Simulation summary

| Compound | Symmetry | Case | Functional | Transition level above valence band (+1/0) [eV] | Transition level below conduction band (+1/0) [eV] |
|---|---|---|---|---|---|
| Mg$_2$InSbN$_4$ | Pmn2$_1$ | O-on-N substitution (O$_{\mathrm{N}}$), site 2a at 0 0.68 0.63 | HSE06 hybrid DFT | 2.21 | 0.03 |